{"formula": "monoclinic Hg2AuTe2F", "sg": "P21", "xc": "r2SCAN+D4", "unit cell volume (Z = 2) [Å³]": 312.1, "volume per atom [Å³]": 26.01}
{"formula": "orthorhombic TiTa2C3", "sg": "Immm", "xc": "r2SCAN", "cell volume V [Å³]": 129.6, "number of atoms in the cell": 12}
{"formula": "rhombohedral SrLaO(OH)Se", "sg": "R-3m", "xc": "optB86b-vdW", "cell volume (hexagonal axes) [Å³]": 676.4, "number of atoms in the cell": 36}
{"formula": "tetragonal Hf4Si3GeS4", "sg": "I-42m", "xc": "rVV10", "volume of the conventional unit cell [Å³]": 415.4, "number of formula units Z": 2}
{"formula": "monoclinic sodium hydrogen selenide (NaHSe)", "sg": "P21/m", "xc": "BEEF-vdW", "unit-cell volume (6 atoms) [Å³]": 121.0}
{"formula": "orthorhombic dicobalt nitride (Co2N)", "sg": "Pnnm", "xc": "PBEsol", "cell volume (6 atoms) [Å³]": 52.94, "volume per atom [Å³]": 8.823}
{"formula": "monoclinic Sn2Ge2STe3", "sg": "Cm", "xc": "LDA", "unit cell volume [Å³]": 419.7, "number of formula units Z": 2, "volume per atom [Å³]": 26.23}
{"formula": "LaLuAl2O6", "sg": "P4/mmm", "xc": "PET-OMAD-S (machine-learned potential)", "unit cell volume (Z = 1) [Å³]": 104.0}
{"formula": "orthorhombic cadmium orthosilicate (Cd2SiO4)", "sg": "Pbam", "xc": "PBE", "cell volume V (14 atoms) [Å³]": 156.5, "volume per atom [Å³]": 11.18}
{"formula": "orthorhombic Ti3Rh4Sn", "sg": "Pmma", "xc": "r2SCAN", "unit cell volume [Å³]": 243.5, "number of formula units Z": 2}
{"formula": "Li2CuSb", "sg": "F-43m", "xc": "HSEsol", "unit cell volume (Z = 4) [Å³]": 244.6}
{"formula": "hexagonal lanthanum dihydride (LaH2)", "sg": "P-62m", "xc": "r2SCAN", "unit cell volume [Å³]": 126.4, "number of formula units Z": 3}
{"formula": "monoclinic Y2ScInN4", "sg": "P2/m", "xc": "r2SCAN", "volume of the conventional unit cell [Å³]": 106.9, "number of formula units Z": 1}
{"formula": "Ag4In4Se3S5", "sg": "P1", "xc": "r2SCAN", "conventional cell volume [Å³]": 413.4, "number of formula units Z": 1}
{"formula": "AgV2O6", "sg": "P-1", "xc": "HSE06", "volume of the conventional unit cell (9 atoms) [Å³]": 126.0}
{"formula": "rhombohedral Ba2AuO2Br", "sg": "R-3m", "xc": "r2SCAN+rVV10", "cell volume V (hexagonal axes) [Å³]": 478.4, "number of atoms in the cell": 18}
{"formula": "B1 indium nitride", "xc": "PBEsol", "conventional cell volume [Å³]": 100.8, "number of atoms in the cell": 8, "volume per atom [Å³]": 12.60}
{"formula": "orthorhombic MnFePdNi5", "sg": "Immm", "xc": "MACE-MPA-0 (machine-learned potential)", "volume of the unit cell (Z = 2) [Å³]": 191.4}
{"formula": "orthorhombic HfSn3S8", "sg": "Pmmm", "xc": "SevenNet-l3i5 (machine-learned potential)", "unit cell volume [Å³]": 291.9, "number of formula units Z": 1}
{"formula": "orthorhombic ordered Zn0.2Cd0.8Se0.2Te0.8", "sg": "Imm2", "xc": "r2SCAN", "unit cell volume [Å³]": 649.7, "number of atoms in the cell": 20}
{"formula": "hexagonal FeCo4Pt", "sg": "P6/mmm", "xc": "PET-OMat-S (machine-learned potential)", "volume of the conventional unit cell [Å³]": 72.20, "number of formula units Z": 1}
{"formula": "monoclinic Ga4PAs2Sb", "sg": "Cm", "xc": "PBE", "cell volume V [Å³]": 399.7, "number of formula units Z": 2}
{"formula": "monoclinic Ba6P2NSe", "sg": "P21/c", "xc": "r2SCAN+rVV10", "unit cell volume (20 atoms) [Å³]": 682.0}
{"formula": "Cd2Mg2S3Se", "sg": "P3m1", "xc": "MACE-MPA-0 (machine-learned potential)", "conventional cell volume (8 atoms) [Å³]": 206.2}